DFT results

Formula; Space group; Theory; Formation energy from the elements [eV atom⁻¹]
BaMgAgGa2; F222; PBEsol; -0.32